Computed values

Q: What does r2SCAN+rVV10 give for La4C2Cl5 (Immm)?
A: The volume of the conventional unit cell is 538.8 Å³ and the number of atoms in the cell is 22.

Q: What does r2SCAN+D4 give for LuBiO2Cl2 (P21/m)?
A: The volume of the conventional unit cell (Z = 2) is 218.0 Å³.

Q: What does DFT-LDA give for Ti4AlSn (C2/m)?
A: The volume of the conventional unit cell is 198.1 Å³ and the number of atoms in the cell is 12.

Q: What does SevenNet-0 (machine-learned potential) give for cementite (Fe3C) (Pnma)?
A: The volume of the conventional unit cell (Z = 4) is 151.8 Å³ and the volume per atom is 9.485 Å³.

Task: estimate the r2SCAN+U result for 3R-copper(I) chromite.
Answer: volume of the conventional unit cell (hexagonal axes, 12 atoms) 131.2 Å³

Q: What does DFT (r2SCAN) give for α-Ga4GeO8?
A: The volume of the conventional unit cell is 282.1 Å³ and the number of atoms in the cell is 26.

Q: What does DFT (PBEsol) give for Ru2B3 (P63/mmc)?
A: The volume of the conventional unit cell is 92.30 Å³ and the number of atoms in the cell is 10.

Task: estimate the r2SCAN+rVV10 result for pyrite-type manganese diselenide.
Answer: volume of the conventional unit cell 257.9 Å³ and number of atoms in the cell 12

Task: estimate the optPBE-vdW result for InGaPSb (P2221).
Answer: volume of the conventional unit cell (8 atoms) 227.8 Å³

Q: What does DFT (PBE) give for MoRu2 (Fd-3m)?
A: The volume of the conventional unit cell is 359.1 Å³, the number of atoms in the cell is 24 and the volume per atom is 14.96 Å³.

Task: estimate the optPBE-vdW result for TaWS4 (Pmma).
Answer: volume of the conventional unit cell 235.4 Å³, number of formula units Z 2 and volume per atom 19.62 Å³

Q: What does hybrid DFT (HSE06) give for MgGeP2 (I-42d)?
A: The volume of the conventional unit cell (Z = 4) is 352.6 Å³.

Q: What does MS1 give for lanthanum aluminum germanide (LaAlGe) (P-6m2)?
A: The volume of the conventional unit cell is 69.74 Å³, the number of formula units Z is 1 and the volume per atom is 23.25 Å³.

Task: estimate the TPSS result for Mg4GeSiO8 (P3m1).
Answer: volume of the conventional unit cell (14 atoms) 152.3 Å³

Q: What does MACE-MPA-0 (machine-learned potential) give for HfTaNb2C4 (C2/m)?
A: The volume of the conventional unit cell is 185.7 Å³ and the number of formula units Z is 2.

Task: estimate the DFT (r2SCAN) result for PbSc3Te6 (C2/m).
Answer: volume of the conventional unit cell (Z = 2) 673.0 Å³